{"compound": "a-Ge24Si26Te26Se24 (at.%)", "method": "r²SCAN+rVV10", "remark": "a learned potential made the glass", "harmonic heat capacity (500 K) [J/(g K)]": 0.314, "harmonic heat capacity (600 K) [J/(g K)]": 0.317}
{"compound": "hetaerolite (ZnMn2O4)", "method": "rev-vdW-DF2", "computed least direct gap [eV]": 0.87, "expt.": "band gap 1.7 eV (spinel, p-type)"}
{"compound": "quartz (SiO2)", "space_group": "P3221", "system": "vacancy on the oxygen sublattice paired with a vacancy on the oxygen sublattice", "method": "hybrid DFT (HSE06)", "remark": "v_O–v_O(+2) may not be converged", "net spin moment (charge +2) [μB]": 0}
{"compound": "PtSbTe", "space_group": "P213", "system": "(001) surface, film thickness 6.5 Å", "method": "hybrid DFT (HSE06)", "remark": "doubtful: the cells may differ in a second way, such as a distortion that only some of them made, so their differences needn't come from the stated change", "density of states within about 0.2 eV of the Fermi level [states/eV per atom]": 0.694}